Within r2SCAN, the strontium bismuth arsenide SrBiAs [P21/m, monoclinic] is found to have a magnetic moment per formula unit of 0.00 μB.